First-principles data

Within DD-RSH-CAM, as a correction to r²SCAN+rVV10, a wurtzite-derived cadmium germanium nitride(1 0 0) slab is found to have a surface EA (DD-RSH-CAM) of 4.03 eV and a surface ionisation potential of the most stable crystal face calculated with DD-RSH-CAM of 6.61 eV.
an In2O6Sr3(1 0 1) slab [I4/mmm] was studied in DD-RSH-CAM, as a correction to r²SCAN (remark: the crystal distorts in a learned potential), where its surface EA (DD-RSH-CAM) equals 2.15 eV and its surface ionisation potential of the most stable crystal face calculated with DD-RSH-CAM equals 5.61 eV.